DFT results

Within DFT (r2SCAN), PrGdOs2P2O2 (P4mm) is found to have a M_tot (excl. Pr 4f) of 0.00 μB per formula unit.